Simulation summary

rhombohedral Ca3Ni8Ga (space group R3m, #160) | DFT (r2SCAN) (remark: metallic, and in good metals electrons carry most of the heat) | bulk over shear modulus: 2.81 | longitudinal sound speed: 5.08 km/s | transverse sound speed: 2.50 km/s | mean sound speed: 2.80 km/s | Debye temperature: 345 K | minimum lattice thermal conductivity: 0.96 W/(m K)
orthorhombic La2RuP (space group Amm2, #38) | DFT (r2SCAN) | unscreened plasma energy of free electrons: 2.87 eV | least unscreened plasma energy over polarisations: 1.82 eV | lowest plasmon: 12.39 eV | sunlight absorbed by an opaque piece: 44 % | daylight through a 10 nm film: 22 % | width of hyperbolic range: 0.00 eV
rhombohedral Ta3Mo2 (space group R-3m, #166) | DFT (PBEsol) | lowest optical phonon at the zone centre (negative if imaginary): 140.5 cm⁻¹ | resistivity from phonons at 300 K (in the basal plane): 8.918 μΩ cm | resistivity from phonons at 300 K (along c): 10.55 μΩ cm | electron-phonon coupling constant λ: 0.320 | electrons' mean free path at 300 K: 10.81 nm
BaPtSnGe2 (space group I4mm) | DFT (LDA) | density of states within about 0.4 eV of the Fermi level: 0.352 states/eV per atom